{"formula": "UOsB4", "sg": "Cmmm", "case": "(110) surface, ending in 2 B over U", "xc": "r²SCAN", "tensile surface stress averaged over directions [N/m]": 3.8}